Computed values

At the r²SCAN level, tetragonal CaMg₂Pd₂ (I4/mmm, tetragonal) shows a real dielectric function ε_1(633 nm) of -13 and an ε_2 at 633 nm of 10.
At the r²SCAN level, La3Pd2Ag4 (C2/m) shows a real dielectric function ε_1(633 nm) of -3.9 and an ε_2 at 633 nm of 11.